Simulation summary

r2SCAN+SOC gives rhombohedral ordered In0.5Ga0.5Sb (space group R3m) a unit cell volume (hexagonal axes, 24 atoms) of 768.8 Å³ and a volume per atom of 32.03 Å³.
r2SCAN meta-GGA predicts that MgZnGe (space group Pnma) has a unit cell volume (Z = 4) of 211.4 Å³ and a volume per atom of 17.62 Å³.
r2SCAN meta-GGA predicts that Sr2Pt3O8 (space group R-3m) has a unit cell volume (hexagonal axes, Z = 3) of 558.1 Å³.
SevenNet-0 (machine-learned potential) predicts that orthorhombic Hf3 Ni2 Si3 (space group Cmcm) has a unit cell volume (32 atoms) of 489.8 Å³.